Calculations on Sr4MnRuO8 (P4/mmm) with r2SCAN+U (remark: metallic, and in good metals electrons carry most of the heat) yield a Pugh ratio (K/G) of 1.77, a longitudinal sound velocity of 6.52 km/s, a transverse speed of sound of 3.70 km/s, an average sound velocity of 4.11 km/s, a Debye temperature of 516 K and a κ_min of 1.4 W/(m K).
With r2SCAN, we obtain for Ga9Tl3O2S13 (P-6) an ε(0) of 21.5.
With r2SCANh, we obtain for V2NaO4 (C2/c) a net magnetization of 0.43 μ_B/atom.
With r2SCAN, we obtain for Sn3InScCs2 (Pnma) a net magnetization of 0.00 μ_B/atom.